C28H28N2Ni2O14 (space group P-1) by r2SCAN+rVV10 → mean net atomic charge of N from Bader analysis -1.32 e, mean net atomic charge of H from Bader analysis 0.24 e, mean net atomic charge of Ni from Bader analysis 1.37 e, mean net atomic charge of C from Bader analysis 0.38 e, mean net atomic charge of O from Bader analysis -1.25 e
tetragonal BaAg₄Zn₂ (space group I4/mmm) by r2SCAN → R(450 nm) 63 %, R(550 nm) 70 %, R(633 nm) 65 %, R(650 nm) 65 %